Calculated properties

Calculations on α-TiAu with PBEsol + spin-orbit coupling yield a phonon cutoff energy of 36 meV.